DFT results

## Zn$_2$Ni$_7$Fe$_2$ [P$\bar{1}$]
r²SCAN results
J$_s$: 0.91 T
spin polarization at E$_F$: -47 %

## Y$_2$CoS$_2$O$_{14}$Te$_2$ [P$\bar{1}$]
r²SCAN+U results
J$_s$: 0.12 T

## ZnMn$_2$C [R$\bar{3}$m]
r²SCAN results
J$_s$: 1.28 T
spin polarization at E$_F$: -38 %

## MnBa$_4$As$_4$ [P4$_2$/nmc]
r²SCAN+rVV10 results
J$_s$: 0.12 T
spin polarization at E$_F$: 98 %

## Pt$_2$V$_3$Ta$_3$ [R32]
r²SCAN results
J$_s$: 0.068 T
spin polarization at E$_F$: 31 %

## FeScBC [P4/nmm]
r²SCAN results
J$_s$: 0.53 T
spin polarization at E$_F$: -38 %

## Cu$_2$RhSr$_8$ [C2/m]
r²SCAN+rVV10 results
J$_s$: 0.017 T
spin polarization at E$_F$: 2 %

## MnBeK$_2$Cl$_6$ [R32]
r²SCAN+U+rVV10 results
J$_s$: 0.19 T

## YNb2Ni9 [R-3m]
r²SCAN results
J$_s$: 0.19 T
spin polarization at E$_F$: -14 %

## PtPd$_9$Co$_2$ [P4/mmm]
r²SCAN results
J$_s$: 0.50 T
spin polarization at E$_F$: -57 %

## Rh$_4$YO$_8$ [R$\bar{3}$m]
r²SCAN results
J$_s$: 0.071 T
spin polarization at E$_F$: -72 %

## TaEuBa$_2$O$_6$ [R$\bar{3}$]
r²SCAN results
J$_s$: 0.45 T

## Fe$_2$Ni$_2$Li$_3$O$_8$ [P$\bar{1}$]
r²SCAN+U results
J$_s$: 0.42 T

## Sc$_6$CAs$_2$ [P2$_1$/c]
r²SCAN results
J$_s$: 0.11 T
spin polarization at E$_F$: 12 %

## MoLiP$_2$O$_7$ [P2$_1$]
r²SCAN+U results
J$_s$: 0.25 T

## Fe3Co [P2/m]
r²SCAN results
J$_s$: 2.49 T
spin polarization at E$_F$: -23 %
expt.: Fe3Co (phase not stated): saturation magnetisation = 2.504 T (298 K)

## RuMn$_3$Hf$_4$ [P4/mmm]
r²SCAN results
J$_s$: 0.24 T
spin polarization at E$_F$: -59 %

## RuLa$_2$Sr [R3m]
r²SCAN results
J$_s$: 0.013 T

## RbK2MnBr6 [P21/c]
r²SCAN+U+rVV10 results
J$_s$: 0.14 T

## In$_3$PtIrTi$_3$ [P$\bar{6}$]
r²SCAN results
J$_s$: 0.004 T
spin polarization at E$_F$: -3 %

## V$_2$OF$_5$ [P1]
r²SCAN+U results
J$_s$: 0.35 T